DFT results

| Compound | Symmetry | Functional | Result | experiment |
|---|---|---|---|---|
| PaO2F | P-3m1 | HSE | computed minimum direct energy gap 5.05 eV | - |
| Cs3BiTe4 | P1 | HSE | computed minimum direct energy gap 1.77 eV | - |
| Cs3LiHf4S10 | Cm, #8 | r²SCAN+rVV10 | computed minimum direct energy gap 2.33 eV | - |
| Mn2CrOsO6 | R3, #146 | r²SCAN+U | computed minimum direct energy gap 1.42 eV | - |
| K2S | Fm-3m | HSE | computed minimum direct energy gap 3.50 eV | - |
| lithium tetrafluoroaluminate | Cccm, #66 | HSE | computed minimum direct energy gap 9.80 eV; density ρ 2.54 g/cm3; energy relative to competing phases -1 meV per atom | - |
| NaLiZn2Sb2 | I-42d, #122 | HSE | computed minimum direct energy gap 1.12 eV | - |
| LiBe2BO4 | I-42m | HSE | computed minimum direct energy gap 8.71 eV | - |
| AgGaTe2 | I-42d | HSE | computed minimum direct energy gap 1.19 eV; density ρ 5.82 g/cm3; energy relative to competing phases -62 meV per atom | band gap 1.32 eV (chalcopyrite, 298 K, direct), density 6.05 g/cm³ (chalcopyrite, X-ray) |
| AgMnF3 | R-3c, #167 | r²SCAN+U | computed minimum direct energy gap 1.71 eV | - |
| LaTa2O5N | P4/mmm, #123 | HSE | computed minimum direct energy gap 2.61 eV | - |
| AgHgSI | Pmma | GGA-PBE | computed minimum direct energy gap 1.17 eV | - |
| CuInSi2As4 | I-4, #82 | HSE | computed minimum direct energy gap 1.45 eV | - |
| Zn2Mn3O8 | R-3m, #166 | r²SCAN+U | computed minimum direct energy gap 1.51 eV | - |
| LiAg(CO3)2 | P-1, #2 | HSE | computed minimum direct energy gap 1.73 eV | - |
| Sr2CrSbO6 | Fm-3m | r²SCAN+U | computed minimum direct energy gap 1.83 eV | - |
| baddeleyite-type scandium oxyfluoride | - | HSE | computed minimum direct energy gap 6.53 eV | - |
| BaCa2F6 | Immm, #71 | HSE | computed minimum direct energy gap 8.95 eV; density ρ 3.91 g/cm3; energy relative to competing phases 51 meV per atom | - |
| tetragonal Ruddlesden-Popper Sr3Hf2O7 | - | r²SCANh | computed minimum direct energy gap 5.30 eV; computed band-gap energy (incl. SOC) 5.12 eV; density ρ 6.92 g/cm3; energy relative to competing phases 27 meV per atom | - |
| TlScO2 | Pmmn, #59 | r²SCAN | computed minimum direct energy gap 2.49 eV | - |
| Al2Hf5S12 | P-3m1 | HSE | computed minimum direct energy gap 2.05 eV | - |
| W3As2O12 | P31m | GGA-PBE | computed minimum direct energy gap 2.40 eV | - |
| rubidium hexafluorobismuthate | Fm-3m, #225 | HSE | computed minimum direct energy gap 5.68 eV | - |
| Cs2RuH5 | C2/m, #12 | HSE | computed minimum direct energy gap 2.62 eV | - |
| AgCuI2 | I-42d, #122 | HSE | computed minimum direct energy gap 2.42 eV | - |
| thallium metaphosphate | P-42_1c, #114 | HSE | computed minimum direct energy gap 4.57 eV | - |
| CsMnCrSe2 | Cccm, #66 | r²SCAN | computed minimum direct energy gap 1.35 eV | - |
| Cs2NaSbCl6 double perovskite | Fm-3m, #225 | HSE | computed minimum direct energy gap 4.07 eV | - |
| KYTe2 | R-3m | HSE | computed minimum direct energy gap 3.03 eV | - |
| Cu2PdCl4 | P2_1/c, #14 | HSE | computed minimum direct energy gap 1.50 eV | - |
| RbIBrCl | Cm, #8 | HSE | computed minimum direct energy gap 2.96 eV; computed band-gap energy (incl. SOC) 2.78 eV | - |
| CuAlI4 | I-4, #82 | HSE | computed minimum direct energy gap 3.84 eV | - |